Formula  Symmetry  Method  Calculated electronic band gap of a single layer [eV]
C10H18O10Sr  P-1, #2  HSE06 hybrid DFT  5.98
As3SeI7  Cm, #8  HSE06 hybrid DFT  2.26